nickeline (nickel monoarsenide), (10-10) surface plane / PET-MAD, on a structure that it relaxed and DFT didn't / adsorption energy of atomic hydrogen with the structure optimized and evaluated by a machine-learning potential: -0.02 eV / E_ads(CH3) from MLIP relaxation: 0.25 eV / difference in adsorption energies (H minus CH3) from geometry optimisation with a machine-learned force field: -0.28 eV